DFT-r2SCAN run on LaTa₂Co₉ (space group R3̄m) finished: quadrupole coupling size (Ta) = 1002 MHz, highest NQR line (Ta) = 215 MHz
DFT-r2SCAN run on BaSrCeBiO6 (space group P-1) finished: quadrupole coupling size (Sr) = 52.0 MHz, highest NQR line (Sr) = 8.61 MHz
r²SCAN+U run on Sr3CoTaO7 (space group Aea2) finished: quadrupole coupling size (Ta) = 1222 MHz, highest NQR line (Ta) = 262 MHz
DFT-r2SCAN run on La₈CuIn₂ (space group C2/m) finished: quadrupole coupling size (In) = 111 MHz, highest NQR line (In) = 17.5 MHz
DFT-r2SCAN run on NaBiCdO₄ (space group Imma) finished: quadrupole coupling size (Bi) = 399 MHz, highest NQR line (Bi) = 64.0 MHz, field gradient Vzz (Cd) = 11.2 ×10²¹ V/m², field gradient's asymmetry (Cd) = 0.61
r²SCAN+rVV10 run on K₂Li₄BiSb (space group Pmm2) finished: quadrupole coupling size (Sb) = 98.2 MHz, highest NQR line (Sb) = 28.9 MHz
DFT-r2SCAN run on CaNi₂Sn (space group P6₃/mmc) finished: quadrupole coupling size (Ni) = 11.5 MHz, highest NQR line (Ni) = 5.75 MHz, field gradient Vzz (Sn) = 23.3 ×10²¹ V/m², field gradient's asymmetry (Sn) = 0.00
r²SCAN+rVV10 run on K₂MnPo₂ (space group Ibam) finished: quadrupole coupling size (Mn) = 4.77 MHz, highest NQR line (Mn) = 1.30 MHz, field gradient Vzz (Po) = -24.0 ×10²¹ V/m², field gradient's asymmetry (Po) = 0.47
DFT-r2SCAN run on Sc₄Pd₂ZnAl (space group R3̄m) finished: quadrupole coupling size (Zn) = 2.86 MHz, highest NQR line (Zn) = 0.859 MHz, field gradient Vzz (Al) = -0.38 ×10²¹ V/m², field gradient's asymmetry (Al) = 0.00, quadrupole coupling size (Al) = 1.34 MHz, highest NQR line (Al) = 0.403 MHz
r²SCAN+U run on CaVO₃ (space group P1̄) finished: quadrupole coupling size (V) = 4.31 MHz, highest NQR line (V) = 0.837 MHz
DFT-r2SCAN run on Pd₂InSb (space group P2₁/c) finished: quadrupole coupling size (Sb) = 123 MHz, highest NQR line (Sb) = 36.0 MHz
DFT-r2SCAN run on ZrTa₂Mn₃ (space group P4/mmm) finished: quadrupole coupling size (Ta) = 143 MHz, highest NQR line (Ta) = 30.6 MHz
DFT-r2SCAN run on RbBe₂AlF₈ (space group R3̄m) finished: quadrupole coupling size (Be) = 0.584 MHz, highest NQR line (Be) = 0.292 MHz, field gradient Vzz (Al) = 0.046 ×10²¹ V/m², field gradient's asymmetry (Al) = 0.00, quadrupole coupling size (Al) = 0.165 MHz, highest NQR line (Al) = 0.049 MHz
DFT-r2SCAN run on LiMgCl₃ (space group C2/m) finished: quadrupole coupling size (Mg) = 1.24 MHz, highest NQR line (Mg) = 0.365 MHz
DFT-r2SCAN run on InGaSiF6 (space group P3m1) finished: quadrupole coupling size (Ga) = 4.08 MHz, highest NQR line (Ga) = 2.04 MHz, field gradient Vzz (Si) = 0.25 ×10²¹ V/m², field gradient's asymmetry (Si) = 0.00
DFT-r2SCAN run on LaMgCu₂Si₂ (space group P3̄m1) finished: quadrupole coupling size (Mg) = 0.400 MHz, highest NQR line (Mg) = 0.120 MHz, field gradient Vzz (Cu) = 2.62 ×10²¹ V/m², field gradient's asymmetry (Cu) = 0.00, quadrupole coupling size (Cu) = 13.9 MHz, highest NQR line (Cu) = 6.96 MHz
DFT-r2SCAN run on Gd₂RuOsP₂O₂ (space group P4̄m2) finished: quadrupole coupling size (Ru) = 79.5 MHz, highest NQR line (Ru) = 23.9 MHz, field gradient Vzz (P) = -3.33 ×10²¹ V/m², field gradient's asymmetry (P) = 0.05
DFT-r2SCAN run on LaMn₂P₂ (space group I4/mmm) finished: quadrupole coupling size (Mn) = 17.7 MHz, highest NQR line (Mn) = 5.30 MHz, field gradient Vzz (P) = -0.30 ×10²¹ V/m², field gradient's asymmetry (P) = 0.00
r²SCAN+rVV10 run on Rb₂ZrS₃ (space group Cmcm) finished: quadrupole coupling size (Zr) = 15.8 MHz, highest NQR line (Zr) = 4.44 MHz
DFT-r2SCAN run on ZrCoC (space group P6̄2m) finished: quadrupole coupling size (Co) = 2.63 MHz, highest NQR line (Co) = 0.506 MHz
r²SCAN+rVV10 run on K₂Cu₂ThTe₄ (space group C2/m) finished: quadrupole coupling size (Cu) = 8.59 MHz, highest NQR line (Cu) = 4.45 MHz, field gradient Vzz (Th) = 6.01 ×10²¹ V/m², field gradient's asymmetry (Th) = 1, quadrupole coupling size (Th) = 452 MHz, highest NQR line (Th) = 120 MHz
DFT-r2SCAN run on Ca₂MgIn₆ (space group P6/mmm) finished: quadrupole coupling size (Mg) = 1.18 MHz, highest NQR line (Mg) = 0.355 MHz, field gradient Vzz (In) = 8.48 ×10²¹ V/m², field gradient's asymmetry (In) = 0.88, quadrupole coupling size (In) = 158 MHz, highest NQR line (In) = 24.6 MHz
r²SCAN+U+rVV10 run on Rb₂CrBr₂Cl₂ (space group Cmce) finished: quadrupole coupling size (Cr) = 18.4 MHz, highest NQR line (Cr) = 9.28 MHz, field gradient Vzz (Br) = 15.2 ×10²¹ V/m², field gradient's asymmetry (Br) = 0.13, quadrupole coupling size (Br) = 114 MHz, highest NQR line (Br) = 57.0 MHz
DFT-r2SCAN run on MnNi₁₄Cu (space group P4/mmm) finished: quadrupole coupling size (Cu) = 2.77 MHz, highest NQR line (Cu) = 1.38 MHz